{"formula": "Ga₂SiS", "sg": "I-42d", "case": "S antisite on the Si site, under the most favorable growth conditions for the defect", "xc": "r²SCAN with HSE06 band edges", "remark": "further charges may be stable", "midgap formation energy [eV]": 1.14}
{"formula": "NaCuZrS₃", "sg": "Cmcm", "case": "F incorporated on the S sublattice, Wyckoff position 8f (0, 0.37, 0.56), at the chemical potential limit most favorable to the defect", "xc": "r²SCAN with HSE06 band edges", "remark": "further charges may be stable", "midgap formation energy [eV]": 0.84}
{"formula": "K₂GeAs₂", "sg": "Ibam", "case": "missing As atom, under the most favorable growth conditions for the defect", "xc": "r²SCAN+rVV10 with HSE06 band edges", "midgap formation energy [eV]": 1.12}
{"formula": "Sr₂TaN₃", "sg": "Cmc2₁", "case": "missing N atom, 8b site (0.14, 0.2, 0.53), under growth conditions most favorable to the defect", "xc": "r²SCAN with HSE06 band edges", "remark": "further charges may be stable", "midgap formation energy [eV]": 0.29}
{"formula": "YCuS₂", "sg": "Pnma", "case": "Mg incorporated on the Cu sublattice, under the most favorable growth conditions for the defect", "xc": "r²SCAN with HSE06 band edges", "remark": "further charges may be stable", "midgap formation energy [eV]": 1.08}
{"formula": "BaGaAlTe4", "sg": "P4/nbm", "case": "Al on Ga's site, in the growth that favours it most", "xc": "r²SCAN+rVV10 with HSE06 band edges", "midgap formation energy [eV]": 0.00}
{"formula": "Y₄Zr₃O₁₂", "sg": "P-1", "case": "Co incorporated on the Zr sublattice, at (0, 0, 0) on Wyckoff site 1a, growth optimized to form this defect", "xc": "r²SCAN with HSE06 band edges", "midgap formation energy [eV]": 0.89}
{"formula": "AsP₅", "sg": "Cm", "case": "N incorporated on the P sublattice, at (0.6, 0, 0.7) on Wyckoff site 2a, growth optimized to form this defect", "xc": "r²SCAN+rVV10 with HSE06 band edges", "midgap formation energy [eV]": 1.91}
{"formula": "AgIr(SO₄)₂", "sg": "C2/m", "case": "Ir interstitial, under the most favorable growth conditions for the defect", "xc": "r²SCAN with HSE06 band edges", "remark": "further charges may be stable", "midgap formation energy [eV]": 4.24}
{"formula": "Ag₃SbSe₂S₂", "sg": "C2", "case": "Se antisite on the S site, under the most favorable growth conditions for the defect", "xc": "r²SCAN+rVV10 with HSE06 band edges", "midgap formation energy [eV]": -0.01}
{"formula": "CuPt₂S₄", "sg": "P2/m", "case": "missing Cu atom, under the most favorable growth conditions for the defect", "xc": "r²SCAN with HSE06 band edges", "midgap formation energy [eV]": 0.83}
{"formula": "Sr₂TiO(PO₄)₂", "sg": "Cc", "case": "Sr antisite on the Ti site, under the most favorable growth conditions for the defect", "xc": "r²SCAN with HSE06 band edges", "midgap formation energy [eV]": 3.12}
{"formula": "HgBeS2", "sg": "Pna21", "case": "N on S's site, site 4a at 0.11 0.16 0.6, in the growth that favours it most", "xc": "r²SCAN with HSE06 band edges", "midgap formation energy [eV]": 2.69}
{"formula": "Ca₅Al₂P₆", "sg": "Pbam", "case": "C incorporated on the P sublattice, at (0.16, 0.81, 0), Wyckoff 4g, synthesis conditions most conducive to this defect", "xc": "r²SCAN with HSE06 band edges", "remark": "further charges may be stable", "midgap formation energy [eV]": 2.86}
{"formula": "Bi₃O₂S₃", "sg": "I4/mmm", "case": "F incorporated on the O sublattice, under the most favorable growth conditions for the defect", "xc": "r²SCAN+rVV10 with HSE06 band edges", "remark": "further charges may be stable", "midgap formation energy [eV]": 0.02}
{"formula": "Rb₂SbB₃O₈", "sg": "P2₁/c", "case": "Si incorporated on the B sublattice, lattice site 4e (0.1, 0.17, 0.71), growth environment where the defect forms most readily", "xc": "r²SCAN with HSE06 band edges", "remark": "further charges may be stable", "midgap formation energy [eV]": 0.45}
{"formula": "Sr₃Sc₂O₆", "sg": "I4/mmm", "case": "Zr incorporated on the Sc sublattice, under the most favorable growth conditions for the defect", "xc": "r²SCAN with HSE06 band edges", "remark": "further charges may be stable", "midgap formation energy [eV]": -1.34}
{"formula": "platinum(II) sulfide", "sg": "P4₂/mmc", "case": "missing S atom, under the most favorable growth conditions for the defect", "xc": "r²SCAN with HSE06 band edges", "remark": "further charges may be stable", "midgap formation energy [eV]": 2.75}
{"formula": "CsOH·2H₂O", "sg": "Pca2₁", "case": "Li interstitial, under the most favorable growth conditions for the defect", "xc": "r²SCAN with HSE06 band edges", "remark": "further charges may be stable", "midgap formation energy [eV]": 0.93}
{"formula": "half-Heusler HfCoSb", "sg": "F-43m", "case": "N on Sb's site, in the growth that favours it most", "xc": "r²SCAN with HSE06 band edges", "remark": "further charges may be stable", "midgap formation energy [eV]": 6.14}
{"formula": "InAlSb2", "sg": "R3m", "case": "Sn on In's site, in the growth that favours it most", "xc": "r²SCAN+rVV10 with HSE06 band edges", "remark": "further charges may be stable", "midgap formation energy [eV]": 0.35}
{"formula": "TiSi2O6", "sg": "C2/c", "case": "Ti on Si's site, in the growth that favours it most", "xc": "r²SCAN with HSE06 band edges", "midgap formation energy [eV]": 0.87}
{"formula": "CuPdSbS₃", "sg": "P2₁2₁2₁", "case": "S interstitial, under the most favorable growth conditions for the defect", "xc": "r²SCAN with HSE06 band edges", "remark": "further charges may be stable", "midgap formation energy [eV]": 1.66}
{"formula": "CuAu-ordered Ga₀.₅Al₀.₅N", "sg": "P-4m2", "case": "H interstitial, under the most favorable growth conditions for the defect", "xc": "r²SCAN with HSE06 band edges", "midgap formation energy [eV]": 2.00}